Simulation summary

TlOsTaO6 (Cm) was studied in r2SCAN meta-GGA, where its unit cell volume (Z = 8) equals 1099 Å³ and its volume per atom equals 15.26 Å³. GaNi2Zn (Fm-3m, #225) was studied in MS2, where its unit cell volume equals 185.8 Å³ and its number of formula units Z equals 4. MgMn3I8 (R-3m) was studied in r2SCAN+U+rVV10, where its unit cell volume (hexagonal axes) equals 1227 Å³ and its number of atoms in the cell equals 36. Within r2SCAN meta-GGA, OsLuB2 (Pnma, #62) is found to have a unit cell volume of 190.4 Å³, a number of formula units Z of 4 and a volume per atom of 11.90 Å³.